Computed values

Calculations on a hafnium diselenide/platinum ditelluride heterobilayer with HSE06 with r²SCAN's spin-orbit shift (remark: unreliable, as it has next to no gap) yield a calculated bandgap of PtTe₂ of 0.646 eV and a calculated bandgap of HfSe₂ of 1.13 eV. With HSE06 with r²SCAN's spin-orbit shift, we obtain for SnS2 on TeO2 a calculated bandgap of TeO₂ of 3.67 eV and a calculated bandgap of SnS₂ of 2.46 eV. Calculations on a calcium hydroxide/palladium disulfide heterobilayer with HSE06 with r²SCAN's spin-orbit shift yield a calculated bandgap of PdS₂ of 2.21 eV and a calculated bandgap of Ca(OH)₂ of 5.13 eV. Calculations on a bismuth telluride/zirconium nitride chloride heterobilayer with HSE06 with r²SCAN's spin-orbit shift yield a calculated bandgap of ZrNCl of 2.88 eV. With HSE06 with r²SCAN's spin-orbit shift, we obtain for a calcium iodide/tin disulfide heterobilayer a calculated bandgap of SnS₂ of 2.46 eV and a calculated bandgap of CaI₂ of 4.65 eV.